Computed values

Calculations on Cl6 Rb3 U1 [P21/c, no. 14] with r2SCAN+U yield a volume of 35.9 Å³ per atom. With SevenNet-l3i5 (machine-learned potential), we obtain for Cd1 Te4 Zn3 [R3m, no. 160] (+4.5% [11-20] uniaxial strain) a volume of 31.7 Å³ per atom. Calculations on Rb1 Se4 Ta1 Tl2 [I-42m, no. 121] with r2SCAN+rVV10 yield a volume of 31.8 Å³ per atom. Calculations on Au3 In1 Sb2 [I4/mmm, no. 139] with PBEsol yield a volume of 22.5 Å³ per atom.